First-principles data

GaNbO4 in C2/m, No. 12 by r2SCAN → Ga RMS displacement per axis at 298 K 0.067 Å, Nb RMS displacement per axis at 298 K 0.060 Å, O RMS displacement per axis at 298 K 0.084 Å
Sr8InGa2 in Imm2, No. 44 by r2SCAN → absolute value of the nuclear quadrupole coupling constant of gallium 14.5 MHz, highest-frequency Ga NQR line 7.56 MHz
Y3AlPo6 in Cmc21, (110) surface by r2SCAN → valence band maximum below the vacuum level 5.09 eV
SeO2 in Pmc21, No. 26 by DSH → photon energy at which the absorption coefficient reaches 10 μm⁻¹ 6.862 eV, reflectance R at λ = 589 nm 9.925 %, optical constant n at 589 nm 1.920, imaginary refractive index (589 nm) 0.000, optical constant n at 193 nm 2.513, imaginary refractive index (193 nm) 0.000; vs expt.: SeO2 (P42/mbc): refractive index = 1.76 (at 589 nm)
InGa2P3 in Cmc21, No. 36, +2.4% biaxial strain in the (100) plane by DSH → calculated smallest direct gap 1.840 eV
Mn3Ni20P6 in Fm-3m, No. 225 by r2SCAN → density of states at the Fermi energy 0.23 per eV per atom
SrSnO3 in Imma, No. 74, fluorine on the oxygen site (F_O), site 4e at 0 0.25 0.93, in the growth that favours it most by r2SCAN with HSE06 band edges (remark: further charges may be stable; The perfect crystal gains by a distortion that a defect or a carrier set off in another calculation, so it is probably unstable at 0 K, and these numbers are for the undistorted form) → energy of formation for net charge +1 with the electron chemical potential at the VBM -2.17 eV, energy of formation for net charge 0 with the electron chemical potential at the VBM 1.28 eV
Fe4InGa in P-3m1, 2 + 2 superlattice by PET-OMat-S (machine-learned potential) → E_f 0.06 eV/atom
Al2SbAs in I-42d, No. 122, hydrogen at an interstitial site (H_i) by HSE06 → (1-/1+) level relative to the valence band maximum 0.75 eV, (1-/1+) level's depth below the conduction band minimum 1.08 eV
hexagonal YCuO2 (11-20) deposited on trigonal HfS2 (0001) by r2SCAN+rVV10 with HSE06 band edges → valence band offset E_v(YCuO2) − E_v(HfS2) 0.72 eV, conduction band offset E_c(YCuO2) − E_c(HfS2) 2.80 eV
Zr4Al3 in P6/mmm by r2SCAN → per cent change in a-axis length for a unit-cell volume change of 1 per cent 0.33, relative change in cell parameter c (%) for a relative volume change of 1% 0.34
Zr2Al2O7 glass, carbon on the oxygen site (C_O), mean over sites by HSE06 (remark: this method missed its lab check; a learned potential made the glass) → vertical level position in the gap measured from E_V, charge change 0 to +1 1.72 eV, vertical charge transition level below the CBM, charge 0 to +1 3.55 eV, vertical level position in the gap measured from E_V, charge change -1 to 0 1.58 eV, vertical charge transition level below the CBM, charge -1 to 0 3.69 eV, vertical level position in the gap measured from E_V, charge change -1 to -2 4.67 eV, vertical charge transition level below the CBM, charge -1 to -2 0.60 eV